Computed values

1. RaCr₂(P₂O₇)₂ (No. 2): r2SCAN+U energy above hull 0.0 meV/atom, density 3.98 g/cm³, formation energy with spin-orbit coupling -2.651 eV/atom